formula; space group; case; theory; remark; result
trigonal CaSb₂O₆ (112̄0) deposited on rhombohedral BaTiF₆ (112̄0); -; -; r2SCAN+rVV10; -; "interfacial work of separation 0.982 J/m^2; shortest interfacial contact distance 1.85 Å; interface dipole (ID) 0.598 eV"
ZrNbNiP (010) surface; No. 11; 3.6-Å-thick slab; TM; -; DOS within ~0.2 eV of E_F 0.813 states/eV per atom
Sr₃Ti₂O₆; No. 139; -; r2SCAN; -; formation energy per atom -3.2 eV per atom
LaNiRhB₂C; No. 119; -; r2SCAN; -; mean interband ε″ (800–2500 nm) 21
benitoite-type KMgP₃O₉; -; electrons in the conduction band; HSE06 + SOC; -; "thermopower at 900 K for a doping level of 1e+18 cm⁻³ -553 uV/K; thermopower at 900 K for a doping level of 1e+19 cm⁻³ -356 uV/K; thermopower at 900 K for a doping level of 1e+20 cm⁻³ -173 uV/K"
Sb4SiTe7; P-3m1; -; r2SCAN+rVV10; -; "effective hole mass parallel to the ab plane 0.059 mₑ; m_h* along c 0.49 mₑ"
TaNb₂VTe₈; No. 160; -; r2SCAN + SOC; -; "m_L(Ta) with spins along the c direction -0.035 μ_B; m_L(V) with spins along the c direction -0.010 μ_B"
D03 Fe3Co; Fm-3m; Fe migration by the vacancy mechanism, path: the easiest; r2SCAN on a learned potential's paths; -; barrier height for migration 1.06 eV
C₄H₁₃Na₅O₁₆P₂; No. 15; -; r2SCAN+rVV10; -; "occupation n_1s per H atom 0.5; centroid of the occupied H 1s PDOS (E_VBM = 0) -5.75 eV; occupation n_2p per C atom 2.2; centroid of the occupied C 2p PDOS (E_VBM = 0) -5.06 eV; occupation n_3p per P atom 1.1; centroid of the occupied P 3p PDOS (E_VBM = 0) -4.58 eV"
PrMg2Ni9; R-3m; -; r2SCAN; -; magnesium electric field gradient (V_zz) 0.04 ×10²¹ V/m²
Ba₂Pd; No. 164; -; r2SCAN+rVV10; -; compression modulus 14 GPa
La₃ZnSi₂; No. 62; -; r2SCAN; -; "magnetization 0.069 T; spin polarisation P(E_F) 72 %"
Ir₂Si₃; No. 194; -; PBEsol; -; formation energy per atom -0.6 eV per atom
HfVO₄; No. 13; temperature: 300, grain: 50; Boltzmann equation in r2SCAN+U; -; "r2SCAN+U BTE mode-averaged phonon linewidth normalized by frequency at 300 K 1.94 %; κ_C/(κ_P + κ_C) at T = 300 K (r2SCAN+U phonon BTE) 5.25 %"
tetragonal BaTiO₃; -; Moᵢ; r2SCAN with HSE06 band edges; "further charges may be stable; By its imaginary polar vibration the perfect crystal would distort at 0 K, and these numbers are for the undistorted form"; "N_unpaired (q = +6) 0.00; N_unpaired (q = +5) 1; N_unpaired (q = +4) 2; N_unpaired (q = +2) 4; N_unpaired (q = +1) 3"
Rb₃In₂Sb₂; No. 71; -; r2SCAN+rVV10; -; formation energy per atom -0.5 eV per atom